First-principles data

When rocksalt HgS is calculated with DFT-PBEsol, the cell volume (Z = 4) is 163.3 Å³.
When AgInMgSr (space group I4/mmm) is calculated with DFT-PBEsol, the unit-cell volume (16 atoms) is 393.8 Å³.
When Mn2CaSb2 (space group P21/m) is calculated with DFT-PBEsol, the unit-cell volume is 208.2 Å³, the number of atoms in the cell is 10 and the volume per atom is 20.82 Å³.
When Ni5OF8 (space group C2/m) is calculated with r2SCAN+U, the volume of the unit cell is 314.4 Å³ and the number of atoms in the cell is 28.
We ran DFT-HSE06 on InPt5Ge (space group P4/mmm) and found that its unit-cell volume is 113.8 Å³ and its number of atoms in the cell is 7.
When BaAl4 (space group I4/mmm) is calculated with DFT-PBEsol, the cell volume (10 atoms) is 230.4 Å³.
When GaLiPdBa (space group R3m) is calculated with r2SCAN+SOC, the volume of the unit cell (hexagonal axes, 12 atoms) is 294.2 Å³.
We ran MACE-MPA-0 (machine-learned potential) on Al6Fe (space group Cmcm) and found that its cell volume V (28 atoms) is 415.6 Å³.
We ran r2SCAN+U on SnInNi2O6 (space group R3) and found that its conventional cell volume (hexagonal axes) is 327.3 Å³ and its number of formula units Z is 3.
We ran DFT-r2SCAN on HgNaSbS4 (space group I-4) and found that its conventional cell volume (Z = 2) is 412.8 Å³.
When rocksalt ScAs is calculated with DFT-PBEsol, the unit cell volume is 158.3 Å³, the number of formula units Z is 4 and the volume per atom is 19.79 Å³.
We ran MACE-MPA-0 (machine-learned potential) on TaSbSe5 (space group I4mm) and found that its unit cell volume is 662.6 Å³ and its number of formula units Z is 2.
When MnTbO3 (space group Pnma) is calculated with RPBE, the cell volume V is 240.2 Å³ and the number of formula units Z is 4.
We ran DFT (LDA) on Bi3Cd2Na3 (space group Cmcm) and found that its volume of the unit cell (32 atoms) is 908.5 Å³.
We ran r2SCAN+rVV10 on La2O2(CO3) (space group Cm) and found that its unit-cell volume (16 atoms) is 223.7 Å³ and its volume per atom is 13.98 Å³.
When MgCuP (space group Pnma) is calculated with MACE-MPA-0 (machine-learned potential), the unit cell volume is 180.7 Å³, the number of formula units Z is 4 and the volume per atom is 15.06 Å³.
We ran SCAN+rVV10 on FrAt (space group Pm-3m) and found that its unit cell volume is 104.3 Å³, its number of formula units Z is 1 and its volume per atom is 52.14 Å³.
When MnLiPO5 (space group P-1) is calculated with MACE-MPA-0 (machine-learned potential), the unit cell volume (16 atoms) is 167.3 Å³.
When Ga2NP (space group P-4m2) is calculated with DFT-PBE, the unit cell volume (Z = 1) is 63.98 Å³.
We ran DFT-r2SCAN on Y3IrO (space group Cmcm) and found that its cell volume (20 atoms) is 406.4 Å³.
When GeHf3O8 (space group Cmcm) is calculated with MACE-MPA-0 (machine-learned potential), the cell volume V (48 atoms) is 574.2 Å³ and the volume per atom is 11.96 Å³.
We ran DFT-r2SCAN on TlCu2S2 (space group I4/mmm) and found that its unit cell volume is 193.2 Å³ and its number of atoms in the cell is 10.
When Zn4SeS3 (space group P-43m) is calculated with DFT-HSE06, the volume of the unit cell is 165.8 Å³, the number of formula units Z is 1 and the volume per atom is 20.72 Å³.
When SrTiB4 (space group P6/mmm) is calculated with DFT-PBEsol, the cell volume is 64.15 Å³ and the number of atoms in the cell is 6.
We ran DFT-PBEsol on GaIn5Sb6 (space group C222) and found that its conventional cell volume (24 atoms) is 805.6 Å³.
We ran DFT-PBEsol on CaThV2O8 (space group I-4) and found that its cell volume V (120 atoms) is 1492 Å³.
When Al2AsP (space group P-4m2) is calculated with DFT-PBEsol, the cell volume (4 atoms) is 86.49 Å³.
When ZrCdS3 (space group R-3c) is calculated with DFT-PBEsol, the unit cell volume (hexagonal axes) is 658.8 Å³ and the number of atoms in the cell is 30.
We ran DFT (LDA) on Al2Ga3P3As2 (space group R3m) and found that its unit cell volume (hexagonal axes) is 621.2 Å³ and its number of formula units Z is 3.
We ran DFT-r2SCAN on NaBiTeS (space group R3m) and found that its unit cell volume (hexagonal axes, 12 atoms) is 338.0 Å³ and its volume per atom is 28.17 Å³.
We ran DFT-PBE on α-cristobalite GeO2 (space group P41212) and found that its unit cell volume is 189.7 Å³, its number of formula units Z is 4 and its volume per atom is 15.81 Å³.
We ran BLYP on AlInO3 (space group Pmn21) and found that its unit cell volume is 173.0 Å³ and its number of atoms in the cell is 10.